First-principles data

calcium wolframate [I4₁/a], strontium on the calcium site (SrCa), 12.5% Sr-doped by r2SCAN -> calculated maximum gap around the Fermi energy 4.526 eV, calculated HOMO-LUMO energy gap ΔE_HL 4.526 eV
SrCaGe [P4/nmm], indium on the calcium site (InCa), 1 of 8 replaced by HSE06 (remark: doubtful) -> calculated maximum gap around the Fermi energy 0.339 eV
tetragonal silicon(IV) sulfide, indium on the silicon site (InSi), 1 of 16 replaced by PBEsol (remark: doubtful: the moment doesn't fit the electron count, so bands are partly filled on this k-mesh) -> calculated maximum gap around the Fermi energy 2.810 eV, calculated HOMO-LUMO energy gap ΔE_HL 0.000 eV
ordered In₁.₅Ga₀.₅O₃ [R-3], magnesium on the gallium site (MgGa) (site 1 of 2), 1 of 4 replaced by LDA -> calculated maximum gap around the Fermi energy 1.454 eV, calculated HOMO-LUMO energy gap ΔE_HL 0.000 eV
Ag2Al2SSe3 [C2] by HSE06 -> calculated maximum gap around the Fermi energy 2.543 eV, calculated HOMO-LUMO energy gap ΔE_HL 2.543 eV
Rb2AuBi [Cmcm], K-on-Rb substitution, 1 in 16 by LC-ωPBE -> calculated maximum gap around the Fermi energy 5.890 eV, calculated HOMO-LUMO energy gap ΔE_HL 5.890 eV
ordered Mg₀.₁₂₅Zn₀.₈₇₅O [R3m], nickel on the zinc site (NiZn) (site 4 of 7), 1 of 21 replaced by r2SCAN+rVV10 -> calculated maximum gap around the Fermi energy 0.231 eV, calculated HOMO-LUMO energy gap ΔE_HL 0.231 eV
SnSi₂ [P2/m] by HSE06 -> calculated maximum gap around the Fermi energy 0.475 eV, calculated HOMO-LUMO energy gap ΔE_HL 0.475 eV